DFT results

| Crystal | Space group | Functional | Remark | Net moment [μB/formula unit] |
|---|---|---|---|---|
| C15 CaAl2 | Fd-3m | r2SCAN | - | 0.00 |
| Nd1 Sb7 Te2 | R$\bar{3}$m, no. 166 | r2SCAN+rVV10 | 4f moments left out | 0.00 |
| Na3Tl3FeO4 | P63mc | PBE+U | - | 0.00 |
| Cu2VOF4 | Cmcm | r2SCAN | another spin order may be lower | 1.00 |
| TaMnCo | Imma | r2SCAN | - | 3.2 |
| pyrochlore Cd$_{2}$Re$_{2}$O$_{7}$ | - | PBEsol | other calculations of this phase find no net moment | 0.94 |
| alpha-chromic oxide | - | RPBE | in its own antiferromagnetic order | 0.00 |
| Fe1 Ni3 | I4/mmm, no. 139 | LDA | - | 4.37 |
| Cu2 Mg11 Sb8 | P$\bar{1}$, no. 2 | r2SCAN | - | 0.00 |
| Ba4 Pd1 Sn1 | C2/c, no. 15 | r2SCAN | - | 0.5 |
| SrSnO2 | P21/c | r2SCAN | - | 0.00 |
| hexagonal Laves phase GdRu$_{2}$ | - | r2SCAN+D4 | - | 6.28 |
| Hg2 Mg1 Se3 | Cmc2$_{1}$, no. 36 | r2SCAN+rVV10 | - | 0.00 |
| Cs2KAuF6 | Fm-3m | r2SCAN | - | 0.00 |
| CuCoF6 | R-3 | HSE06 | - | 2.0 |
| cubic argentous oxide | - | r2SCAN | - | 0.00 |
| Sc2CoIn | P4/mmm | PBEsol+SOC | doubtful | 0.63 |
| RbBaAgVSe4 | I-4 | r2SCAN+rVV10 | another spin order may be lower | 1.00 |
| F4 Mn1 Tl2 | I4/mmm, no. 139 | r2SCAN+U | - | 0.00 |
| Cs1 Sn5 | P6/mmm, no. 191 | PBEsol | - | 0.00 |
| Ga4AlAs5 | I-4 | r2SCAN | - | 0.00 |
| Hf1 O8 Ti1 V2 | P2, no. 3 | AM05 | another spin order may be lower | 1.99 |
| Li4 Pd1 Pt1 | P6/mmm, no. 191 | optB86b-vdW | - | 0.00 |
| Cr2 Rb1 Sb1 Te2 | P6$_{3}$/mmc, no. 194 | r2SCAN+rVV10 | - | 0.00 |
| As1 Sb1 U1 | I4/mmm, no. 139 | r2SCAN+rVV10 | - | 0.00 |
| Fe1 I4 K1 | P$\bar{4}$, no. 81 | LDA | - | 0.00 |
| Ga1 Ir1 Mn1 Pt1 | I$\bar{4}$m2, no. 119 | r2SCAN | - | 0.00 |
| Cr2 Pd9 Ti1 | P4/mmm, no. 123 | PBEsol | another spin order may be lower | 5.42 |
| Ni9Al6Si10 | Imm2 | r2SCAN | - | 0.00 |
| Ag1 S2 Sc1 | P$\bar{3}$m1, no. 164 | r2SCAN+rVV10 | - | 0.00 |
| Ba1 P2 Zn2 | P$\bar{3}$m1, no. 164 | PBE | - | 0.00 |
| W5Si3-type Cr$_{5}$Si$_{3}$ | - | revTPSS | in its own antiferromagnetic order | 0.00 |